Calculated properties

* Zr2SiGeO8 in I-4m2: LDA unit cell volume 265.8 Å³, number of formula units Z 2, volume per atom 11.08 Å³
* hafnium cobalt silicide (HfCo3Si4) in Pm: PBEsol cell volume 105.8 Å³, number of atoms in the cell 8, volume per atom 13.22 Å³
* radium gold iodide (RaAu2I6) in I4/mmm: PET-MAD-S 1.6 (machine-learned potential) conventional cell volume (18 atoms) 695.8 Å³
* lead tin phosphide (PbSnP2) in R3m: PET-OMAD-S+D3(BJ) (machine-learned potential) unit-cell volume (hexagonal axes, 12 atoms) 341.4 Å³
* In2N in R-3m: PBEsol unit cell volume (hexagonal axes, Z = 6) 307.3 Å³
* W-Rh-Al compound WRh2Al3 in P4/mmm: r2SCAN cell volume V (Z = 1) 83.13 Å³
* NbWB2 in Amm2: r2SCAN volume of the conventional unit cell (8 atoms) 86.56 Å³
* O6PdSr2Te in C2/m: PET-OMAD-S (machine-learned potential) volume of the conventional unit cell 279.5 Å³, number of formula units Z 2
* TiPd5In2 in I4/mmm: r2SCAN unit-cell volume (16 atoms) 257.1 Å³, volume per atom 16.07 Å³
* gallium aluminum nitride (GaAl3N4) in P-4m2: rSCAN cell volume 85.00 Å³, number of formula units Z 1, volume per atom 10.63 Å³
* Cd2SiTe4 in I-42m: MACE-MPA-0+D3(BJ) (machine-learned potential) unit cell volume 468.4 Å³, number of atoms in the cell 14
* Ca3CuN2S in P4/mmm: PBEsol conventional cell volume 121.3 Å³, number of atoms in the cell 7, volume per atom 17.33 Å³
* Pa3O4N2Br in R-3m: PBE volume of the conventional unit cell (hexagonal axes, Z = 3) 462.6 Å³
* cesium gold hydride (Cs6Au5H) in C2/m: r2SCAN volume of the conventional unit cell (Z = 2) 1095 Å³
* TlH2PO4 (thallium dihydrogen phosphate) in P21: r²SCAN+rVV10 unit cell volume 201.6 Å³, number of formula units Z 2
* strontium aluminum zinc silicide (SrAlZn2Si2) in P-3m1: BEEF-vdW cell volume V (Z = 1) 117.6 Å³
* K2Se2TeTi in Cmcm: r²SCAN+rVV10 volume of the conventional unit cell (Z = 4) 738.2 Å³
* ilmenite-type zinc metastannate: PBEsol unit cell volume (hexagonal axes, Z = 6) 341.2 Å³, volume per atom 11.37 Å³
* Br2HgPb2S2 in C2/m: LDA (remark: doubtful: it relaxed to a cell whose proportions differ from the given one's by over 8%) unit cell volume (Z = 2) 392.0 Å³
* V4SnN2O in P-6m2: PBEsol conventional cell volume (8 atoms) 87.02 Å³
* chromium manganese phosphide (CrMnP) in P-62m: r2SCAN cell volume V 122.8 Å³, number of atoms in the cell 9
* rubidium protactinium plutonium telluride (Rb3PaPu2Te6) in C2/m: r²SCAN+rVV10 cell volume 929.3 Å³, number of formula units Z 2, volume per atom 38.72 Å³
* RhSe2 (rhodium diselenide) in P42/mnm: vdW-DF-cx volume of the conventional unit cell (6 atoms) 122.6 Å³, volume per atom 20.43 Å³
* Zr-Ni-Cu compound Zr4NiCu in Cmmm: PBEsol unit cell volume 219.6 Å³, number of atoms in the cell 12
* Cu-Al compound CuAl3 in P63/mmc: PET-OMat-S (machine-learned potential) volume of the unit cell (Z = 2) 121.9 Å³, volume per atom 15.24 Å³
* ZnAl4As4Se in R3m: SG4 cell volume (hexagonal axes, 30 atoms) 680.4 Å³, volume per atom 22.68 Å³
* MgTiF6 (magnesium hexafluorotitanate) in R-3: SevenNet-l3i5 (machine-learned potential) (remark: doubtful) volume of the unit cell (hexagonal axes, 24 atoms) 351.3 Å³, volume per atom 14.64 Å³
* Hg2S3TeZn2 in R3m: Stillinger-Weber (force field) volume of the conventional unit cell (hexagonal axes) 575.8 Å³, number of formula units Z 3
* Au-In compound AuIn in Cmmm: CHGNet 0.3.0 (machine-learned potential) (remark: doubtful: it relaxed to a cell whose proportions differ from the given one's by over 8%) cell volume V 92.33 Å³, number of formula units Z 2
* nickel gold silver fluoride (Ni2AuAgF7) in Imma: PBE+U unit cell volume (Z = 4) 599.7 Å³
* barium titanium tin selenide (Ba2TiSnSe6) in Fm-3m: TPSS cell volume V 1127 Å³, number of formula units Z 4
* L12 Pt3Zr: revTPSS cell volume V 64.05 Å³, number of formula units Z 1, volume per atom 16.01 Å³